Simulation summary

With r²SCAN, we obtain for orthorhombic Ni<sub>2</sub>Pt<sub>5</sub>Si (Pbam, #55) a cell volume V of 222.1 Å³ and a number of atoms in the cell of 16.
With PET-OMat-S (machine-learned potential), we obtain for rhombohedral KNbO<sub>3</sub> (R3m, #160) a cell volume V (hexagonal axes, Z = 3) of 205.4 Å³ and a volume per atom of 13.70 Å³.
Calculations on hcp Rh with PET-OMat-S (machine-learned potential) yield a cell volume V (2 atoms) of 28.26 Å³ and a volume per atom of 14.13 Å³.
With PBE, we obtain for rhombohedral Mn<sub>2</sub>SnTiO<sub>6</sub> (R3, #146) a cell volume V (hexagonal axes, 30 atoms) of 351.0 Å³.
With rev-vdW-DF2, we obtain for monoclinic Hf<sub>2</sub>TiSnTe<sub>5</sub>S<sub>3</sub> (Pm, #6) a cell volume V (Z = 1) of 327.0 Å³.
Calculations on α-Ta<sub>2</sub>C (P-3m1, #164) with BEEF-vdW yield a cell volume V of 41.82 Å³ and a number of formula units Z of 1.
With r²SCAN, we obtain for tetragonal CuHg<sub>2</sub>GaS<sub>4</sub> (I-42m, #121) a cell volume V (16 atoms) of 353.7 Å³.
Calculations on NaCr3Se3 (P63/m) with r²SCAN yield a cell volume V (Z = 2) of 291.6 Å³.
Calculations on Au3IrOF4 (P-1) with r²SCAN yield a cell volume V of 275.6 Å³ and a number of formula units Z of 2.
With HSEsol, we obtain for stannite-type Cu<sub>2</sub>CdSiTe<sub>4</sub> a cell volume V of 436.0 Å³ and a number of formula units Z of 2.
With r²SCAN, we obtain for hexagonal Ni<sub>6</sub>GeSi<sub>2</sub> (P-62m, #189) a cell volume V (9 atoms) of 99.36 Å³.
Calculations on monoclinic Gd<sub>4</sub>Ni<sub>2</sub>Sn<sub>5</sub> (C2/m, #12) with PBE+U yield a cell volume V of 530.9 Å³ and a number of atoms in the cell of 22.
Calculations on trigonal Cd<sub>2</sub>HgZn<sub>3</sub>S<sub>6</sub> (P3m1, #156) with Stillinger-Weber (force field) yield a cell volume V of 266.4 Å³, a number of formula units Z of 1 and a volume per atom of 22.20 Å³.
With r²SCAN, we obtain for tetragonal TaPt (P4/mmm, #123) a cell volume V (Z = 1) of 32.24 Å³.
Calculations on tetragonal Ra<sub>2</sub>CaCu<sub>2</sub>HgO<sub>6</sub> (P4/mmm, #123) with r²SCAN yield a cell volume V of 199.0 Å³ and a number of formula units Z of 1.
With r²SCAN, we obtain for Ga3Al2Bi2Sb3 (C2) a cell volume V (Z = 2) of 604.7 Å³.
Calculations on WAg2Cu (I4/mmm) with PET-OMat-S (machine-learned potential) yield a cell volume V (8 atoms) of 125.8 Å³.
With PBEsol, we obtain for AgCu4NiSn2 (Pm) a cell volume V (8 atoms) of 114.4 Å³.
Calculations on orthorhombic KAgS (Pnma, #62) with PBE yield a cell volume V (Z = 4) of 398.0 Å³.
Calculations on orthorhombic Tl<sub>2</sub>TiO<sub>3</sub> (Cmc2<sub>1</sub>, #36) with r²SCAN yield a cell volume V (Z = 4) of 413.5 Å³.
Calculations on orthorhombic W<sub>2</sub>Se<sub>3</sub>Te (Pmn2<sub>1</sub>, #31) with rev-vdW-DF2 yield a cell volume V of 262.3 Å³ and a number of atoms in the cell of 12.
Calculations on rhombohedral Zr<sub>5</sub>Si<sub>4</sub> (R-3m, #166) with r²SCAN yield a cell volume V (hexagonal axes) of 547.9 Å³ and a number of atoms in the cell of 27.
With PBEsol, we obtain for rhombohedral Pt<sub>2</sub>Au<sub>3</sub> (R-3m, #166) a cell volume V (hexagonal axes, 15 atoms) of 241.9 Å³.
Calculations on Heusler ScAg<sub>2</sub>In with PBE yield a cell volume V of 315.3 Å³ and a number of atoms in the cell of 16.